First-principles data

At the DFT (r2SCAN) level, NbTi intermetallic (Cmmm) shows a cell volume of 69.96 Å³ and a number of formula units Z of 2.
At the DFT-PBEsol level, Ba2ZrHfO6 (P4/mmm) shows a unit cell volume of 144.4 Å³, a number of atoms in the cell of 10 and a volume per atom of 14.44 Å³.
At the DFT-PBEsol level, yttrium aluminum fluoride (Y3AlF12) (Im-3m) shows a unit cell volume (32 atoms) of 583.3 Å³ and a volume per atom of 18.23 Å³.
At the GFN1-xTB (tight binding) level, SiGe (P3m1) shows a volume of the conventional unit cell (6 atoms) of 138.5 Å³.
At the PET-OMat-S (machine-learned potential) level, Pt4NiPd3Si4 (I-42m) shows a unit cell volume (24 atoms) of 344.8 Å³.
According to DFT-PBEsol, PbCdS2 (P3m1) has a cell volume V (4 atoms) of 116.5 Å³.
At the PET-OMat-S (machine-learned potential) level, Ga3AsSb2 (P3m1) shows a cell volume V (Z = 1) of 167.7 Å³ and a volume per atom of 27.95 Å³.
According to hybrid DFT (HSE06), vanadium boride (V3B4) (Immm) has a volume of the unit cell of 116.0 Å³ and a number of atoms in the cell of 14.
According to r2SCAN+rVV10, Cu2MgSnS4 (I-42m) has a volume of the conventional unit cell of 325.3 Å³ and a number of formula units Z of 2.
According to DFT (r2SCAN), gallium titanium oxide (GaTiO3) (Pm-3m) has a unit cell volume of 56.54 Å³ and a number of formula units Z of 1.
At the GFN1-xTB (tight binding) level, tin silicide (SnSi5) (P3m1) shows a conventional cell volume of 140.4 Å³, a number of formula units Z of 1 and a volume per atom of 23.41 Å³.
At the PET-OMat-S (machine-learned potential) level, beta-NiMn shows a volume of the unit cell of 24.71 Å³, a number of formula units Z of 1 and a volume per atom of 12.35 Å³.